First-principles data

DFT-r2SCAN gives Zr$_{4}$Fe$_{3}$Al$_{16}$ (P4/mmm) a Zr 4d partial density of states at the Fermi level per eV per Zr atom of 0.55, a Fe 3d partial density of states at the Fermi level per eV per Fe atom of 1.00 and an Al 3p partial density of states at the Fermi level per eV per Al atom of 0.14.